DFT results

At the r²SCAN+rVV10 shifted to the HSE06 gap level, SrYCuTe3 (space group P21/m, No. 11) shows a refractive index at long wavelengths of 2.77, an electronic permittivity of 7.65, a refractive index at 589 nm of 3.16, a birefringence at long wavelengths of 0.104, a birefringence at 589 nm of 0.227 and an onset of direct absorption at 1 per μm of 1.98 eV.
According to r²SCAN+rVV10 shifted to the HSE06 gap, anti-Ruddlesden-Popper Sr4Sb2O has a refractive index at long wavelengths of 2.69, an electronic permittivity of 7.24, a refractive index at 589 nm of 3.14, a birefringence at long wavelengths of 0.081, a birefringence at 589 nm of 0.102 and an onset of direct absorption at 1 per μm of 1.70 eV.
According to r²SCAN+rVV10 shifted to the HSE06 gap, C14H15N5O4 (space group P-1, No. 2) has a refractive index at long wavelengths of 1.84, an electronic permittivity of 3.38, a refractive index at 589 nm of 1.94, a birefringence at long wavelengths of 0.499, a birefringence at 589 nm of 0.659 and an onset of direct absorption at 1 per μm of 3.21 eV.
According to r²SCAN shifted to the HSE06 gap, Y2Cu(SO4)2(TeO3)2 (space group P-1, No. 2) has a refractive index at long wavelengths of 1.77, an electronic permittivity of 3.14, a refractive index at 589 nm of 1.79, a birefringence at long wavelengths of 0.085, a birefringence at 589 nm of 0.093 and a Abbe number of 56.
According to r²SCAN shifted to the HSE06 gap, LiTlPdF6 (space group P42nm) has a refractive index at long wavelengths of 1.66, an electronic permittivity of 2.77, a refractive index at 589 nm of 1.70, a birefringence at long wavelengths of 0.039, a birefringence at 589 nm of 0.035 and a Abbe number of 21.
According to r²SCAN shifted to the HSE06 gap, cubic lanthanum gallate has a refractive index at long wavelengths of 2.10, an electronic permittivity of 4.41, a refractive index at 589 nm of 2.14, a Abbe number of 37, an onset of direct absorption at 1 per μm of 5.44 eV and a computed onset above band gap of 0.71 eV.
According to r²SCAN+rVV10 shifted to the HSE06 gap, C14H13BrN2OS (space group P-1, No. 2) has a refractive index at long wavelengths of 1.83, an electronic permittivity of 3.35, a refractive index at 589 nm of 1.91, a birefringence at long wavelengths of 0.272, a birefringence at 589 nm of 0.359 and a Abbe number of 13.
According to r²SCAN shifted to the HSE06 gap, Ba6Zn7F26 (space group C2/m) has a refractive index at long wavelengths of 1.53, an electronic permittivity of 2.35, a refractive index at 589 nm of 1.54, a birefringence at long wavelengths of 0.003, a birefringence at 589 nm of 0.003 and a Abbe number of 93.
At the r²SCAN+rVV10 shifted to the HSE06 gap level, NH4I (space group P4/nmm) shows a refractive index at long wavelengths of 1.84, an electronic permittivity of 3.40, a refractive index at 589 nm of 1.89, a birefringence at long wavelengths of 0.015, a birefringence at 589 nm of 0.016 and a Abbe number of 28. Measurements on NH4I (phase not stated) find a refractive index of 1.7031 (at 589 nm, cubic).
At the r²SCAN shifted to the HSE06 gap level, Rb2In4O7 (space group P-31m, No. 162) shows a refractive index at long wavelengths of 1.90, an electronic permittivity of 3.63, a refractive index at 589 nm of 1.96, a birefringence at long wavelengths of 0.050, a birefringence at 589 nm of 0.059 and a Abbe number of 19.
According to r²SCAN+rVV10 shifted to the HSE06 gap, K4CeTb3S8 (space group R-3m) has a refractive index at long wavelengths of 2.01, an electronic permittivity of 4.04, a refractive index at 589 nm of 2.06, a birefringence at long wavelengths of 0.090, a birefringence at 589 nm of 0.103 and a Abbe number of 26.
At the r²SCAN shifted to the HSE06 gap level, RbAs2F7 (space group P1, No. 1) shows a refractive index at long wavelengths of 1.50, an electronic permittivity of 2.25, a refractive index at 589 nm of 1.51, a birefringence at long wavelengths of 0.074, a birefringence at 589 nm of 0.080 and a Abbe number of 50.